ScZn12 (space group I4/mmm) by r²SCAN => phonon energy at which the cumulative resistivity at 77 K reaches 50% of its total 9.8 meV